We ran EAM (force field) on CoAu2Cu3 in P2/m and found that its unit cell volume (6 atoms) is 81.00 Å³ and its volume per atom is 13.50 Å³. When trigonal K4MnN3 (potassium manganese nitride) in P-31m is calculated with DFT (r2SCAN), the unit-cell volume is 404.5 Å³, the number of atoms in the cell is 16 and the volume per atom is 25.28 Å³. When CrF2 in P21/c is calculated with HSE06+D3 (remark: D3 may have made this false), the conventional cell volume is 77.10 Å³ and the number of formula units Z is 2. When orthorhombic SrSn2Te3 (strontium tin telluride) in Pmc21 is calculated with DFT (PBEsol), the cell volume V (Z = 2) is 389.5 Å³. When MgCu2In2 in P-3m1 is calculated with DFT (r2SCAN), the unit-cell volume (5 atoms) is 91.25 Å³. We ran DFT (PBE) on Li2HfWO6 in R3 and found that its volume of the conventional unit cell (hexagonal axes, Z = 3) is 327.4 Å³. We ran DFT (PBEsol) on BaCaAsF in P4/nmm and found that its cell volume is 206.7 Å³ and its number of formula units Z is 2. We ran DFT (PBE) on B2 MnAu in Pm-3m and found that its conventional cell volume (2 atoms) is 32.92 Å³. We ran DFT (LDA) on marcasite-type FeSe2 and found that its volume of the unit cell (6 atoms) is 93.09 Å³. When tetragonal Zn2SiS4 in I-4 is calculated with B3LYP, the unit cell volume (Z = 2) is 298.9 Å³. We ran PET-MAD-S 1.6 (machine-learned potential) on SnSi4C5 in R3m and found that its cell volume V (hexagonal axes) is 344.4 Å³ and its number of formula units Z is 3. When AlB2-type LuB2 is calculated with optB86b-vdW, the volume of the conventional unit cell is 33.21 Å³ and the number of formula units Z is 1. When Ti4CoNi7 in P2/m is calculated with DFT (PBEsol), the cell volume (Z = 1) is 144.4 Å³. When hexagonal Sb3Se3O in P63/m is calculated with DFT (r2SCAN), the unit cell volume is 371.8 Å³ and the number of atoms in the cell is 14. We ran DFT (r2SCAN) on MnFeB2 in Amm2 and found that its cell volume is 66.48 Å³ and its number of atoms in the cell is 8. When tetragonal TlAuS2 (thallium gold sulfide) in P4/mbm is calculated with DFT (r2SCAN), the unit-cell volume is 201.5 Å³ and the number of formula units Z is 2.